Simulation summary

Q: What does GGA-PBEsol give for InGaAlP3 (space group P3m1)?
A: The unit cell volume is 131.5 Å³ and the number of formula units Z is 1.